r²SCAN run on ZrRhP (space group Pnma) finished: bulk modulus = 210 GPa
r²SCAN run on RbOsO₄ (space group #88) finished: computed band gap = 0.51 eV